Computed values

| Formula | Symmetry | System | Theory | Remark | Result |
|---|---|---|---|---|---|
| BaNiF4 | Cmc21 | (010) surface, 7.2 Å film | r2SCAN meta-GGA | - | surface energy σ 0.4 J/m² |
| Ti₂Al₃Co₃ | R3̄m | - | DFT (PBEsol) | doubtful: the average over energy may be far from the value at the Fermi level itself, and can even change the other way | mean density of states in a window of roughly ±0.4 eV centred on E_F 0.754 states/eV per atom |
| HfRh₅P | P4/mmm | - | r2SCAN meta-GGA | - | atomic volume 15 Å³/atom |
| YFeAl₃ | Pnma | - | r2SCAN meta-GGA | - | elastic tensor component C44 83.3 GPa; elastic tensor component C55 50.4 GPa; elastic tensor component C66 72.8 GPa |
| alpha-GeTe | R3m | C at an interstitial site, at the allowed chemical potentials that minimize its formation energy | r2SCAN+rVV10 with HSE06 band edges | - | defect formation energy at mid-gap 2.99 eV |
| Hf₂Ag₃In₂ | C2/m | - | r2SCAN meta-GGA | - | density of states at the Fermi energy 0.54 per eV per atom |
| ScIn₂Al | P4/mmm | - | r2SCAN meta-GGA | - | formation energy -0.4 eV/atom |
| Ni₃Nb on top of zirconia | - | - | r2SCAN with HSE06 band edges | a learned potential made the glass; doubtful | Schottky barrier to the valence band 3.699 eV |
| Ag₂HgGeS₃Te (010) surface | Cm | slab thickness = 4.0 Å | mBEEF | - | VBM depth below vacuum 6.1 eV |
| KMn(HSO₄)(SO₄)·2H₂O | P1 | - | r2SCAN+U | - | DOS effective mass m_d* of the conduction band 0.33 mₑ; CB effective density of states at 300 K 4.8e+18 cm⁻³; energy separation to the next conduction band of the same spin 2.22 eV; energy separation to the opposite-spin conduction band minimum 0.23 eV; valence-band hole effective mass 14 mₑ; hole DOS effective mass 9.6 mₑ |
| SrIn₂S₄ | Fddd | Ni atom occupying an In lattice site, 32h site at (0.09, 0, 0.95) | r2SCAN+rVV10 with HSE06 band edges | further charges may be stable | (0/+1) defect level above the top of the valence band 0.40 eV; (0/+1) defect level below the bottom of the conduction band 2.82 eV; (−1/0) defect level above the top of the valence band 1.38 eV; (−1/0) defect level below the bottom of the conduction band 1.84 eV |
| C₄H₈N₂O₆U | C2/c | - | r2SCAN+rVV10 | - | formation energy -0.9 eV/atom |